Simulation summary

Q: What does r2SCAN+rVV10 give for Mg₂In₂S₅ in P3̄m1?
A: The energy above hull is 41 meV/atom, the cohesive energy is 3.86 eV/atom and the density is 3.64 g/cm³.

Q: What does r²SCAN give for SrB₂TeO₆ in R3̄?
A: The energy above hull is 135 meV/atom, the cohesive energy is 5.61 eV/atom, the density is 4.33 g/cm³ and the formation energy with spin-orbit coupling is -2.250 eV/atom.

Task: estimate the r2SCAN+U result for AgBiFe₂O₆(O₂) in P1.
Answer: energy above hull 156 meV/atom, density 5.92 g/cm³ and formation energy with spin-orbit coupling -0.852 eV/atom

Task: estimate the r2SCAN+U+rVV10 result for RbCrVI₆ in P312.
Answer: energy above hull 46 meV/atom, density 4.34 g/cm³ and formation energy with spin-orbit coupling -0.829 eV/atom

Q: What does r2SCAN+rVV10 give for Sc₂H₂Br₃Cl in P3m1?
A: The energy above hull is 3 meV/atom, the cohesive energy is 3.98 eV/atom and the density is 4.09 g/cm³.

Q: What does r2SCAN+rVV10 give for Hg₂As₃Br in C2/c?
A: The energy above hull is 0.0 meV/atom, the cohesive energy is 2.23 eV/atom, the density is 7.68 g/cm³ and the formation energy with spin-orbit coupling is -0.214 eV/atom.

Q: What does r²SCAN give for SrGe₇P₁₂ in R3̄?
A: The energy above hull is 0.0 meV/atom, the cohesive energy is 3.66 eV/atom and the density is 3.74 g/cm³.

Task: estimate the r2SCAN+U result for Cs₂Cu(CO₃)₂ in Fdd2.
Answer: energy above hull 0.0 meV/atom and density 3.88 g/cm³

Task: estimate the r²SCAN result for K₄TeO₅ in I4.
Answer: energy above hull 0.0 meV/atom, cohesive energy 3.59 eV/atom, density 3.38 g/cm³ and formation energy with spin-orbit coupling -1.593 eV/atom

Task: estimate the r2SCAN+U result for Cs2Ni(SO4)2·6H2O in P21/c.
Answer: energy above hull 0.0 meV/atom and density 2.90 g/cm³

Q: What does r2SCAN+U give for NaBaUCl₆ in P3̄1c?
A: The energy above hull is 60 meV/atom and the density is 3.44 g/cm³.

Task: estimate the r²SCAN result for RbK₃Ru₂O₈ in P3̄m1.
Answer: energy above hull 67 meV/atom, cohesive energy 4.19 eV/atom and density 3.24 g/cm³

Q: What does r2SCAN+rVV10 give for Cu(NO3)2·6H2O in P-1?
A: The energy above hull is 0.0 meV/atom, the cohesive energy is 3.68 eV/atom and the density is 2.22 g/cm³.
When it is measured, the density is 2.074 g/cm³.

Q: What does r2SCAN+rVV10 give for CsBi3S5 in Pnma?
A: The energy above hull is 0.0 meV/atom, the cohesive energy is 3.34 eV/atom, the density is 5.88 g/cm³ and the formation energy with spin-orbit coupling is -0.585 eV/atom.

Task: estimate the r2SCAN+U result for Ba₃NiRu₂O₉ in P3̄m1.
Answer: energy above hull 11 meV/atom and density 6.97 g/cm³

Q: What does r²SCAN give for GdYO₂(OH)₂ in Pm?
A: The energy above hull is 1 meV/atom, the cohesive energy is 5.84 eV/atom and the density is 5.72 g/cm³.